Computed values

| formula | symmetry | method | remark | net moment [μB/formula unit] |
|---|---|---|---|---|
| tin monoselenide | No. 160 | r²SCAN | - | 0.00 |
| CrCsAs₂S₇ | No. 5 | LDA+U | not the ground state | 3.00 |
| HgTi₂O | No. 166 | r²SCAN | - | 0.00 |
| Y6FeAs2 | P-62m | r²SCAN | another spin order may be lower | 2.29 |
| WMn₁₅O₃₂ | No. 69 | r2SCAN+U | the magnetic order is undecided | 2.87 |
| FeHfBC | No. 129 | GGA-PBEsol | not the ground state | 1.20 |
| NiSr₂BaS₂O₂ | No. 1 | HSE | another spin order may be lower | 2.0 |
| RhEuSr₂O₆ | No. 14 | r²SCAN | - | 4.0 |
| AuBe5-type ZrNi5 | F-43m | r²SCAN | - | 1.57 |
| Yb2RuOsO6 | C2/m | r²SCAN | - | 4.0 |
| manganese chloride | No. 225 | rSCAN | not the ground state | 5.00 |
| Pt₉Ni₃Ti₃Sc | No. 12 | r²SCAN | - | 0.54 |
| Sn₄PdCs₂ | No. 68 | r2SCAN+rVV10 | - | 0.00 |
| Fe2Co2Au3 | I4mm | LDA | another spin order may be lower | 9.08 |
| ZnCo₂Y | No. 51 | LDA | another spin order may be lower | 2.24 |
| Fe5Ni | P-6m2 | GGA-PBE | not the ground state; doubtful | 2.33 |
| CrNi3Tl2Se4 | P-4m2 | GGA-PBE | another spin order may be lower | 2.23 |
| Fe₄KF₁₃ | No. 82 | r²SCAN | - | 0.00 |
| FeBaF₅ | No. 19 | r²SCAN | - | 0.00 |
| AlMnLa₂O₆ | No. 148 | GGA-PBEsol | another spin order may be lower | 4.0 |
| Fe2Co3Ga | C2/m | LDA | another spin order may be lower | 9.18 |
| AlInTiY | No. 99 | r2SCAN+SOC | not the ground state | 1.05 |
| Nb₄TiN₁₄ | No. 65 | r²SCAN | - | 0.00 |
| maslovite (PtBiTe) | - | r²SCAN | - | 0.00 |